crystal, space group, functional, result
CSi3, Pmmn, DFT-PBEsol, volume of the unit cell 118.1 Å³; number of atoms in the cell 8
Al4P3Sb, I-42m, PET-OMat-S (machine-learned potential), volume of the unit cell 366.0 Å³; number of formula units Z 2; volume per atom 22.88 Å³
YNiGe3, Cmmm, DFT-PBEsol, volume of the unit cell (Z = 4) 350.4 Å³
Ca2Mn2VO8, C2, DFT (r2SCAN), volume of the unit cell 302.6 Å³; number of atoms in the cell 26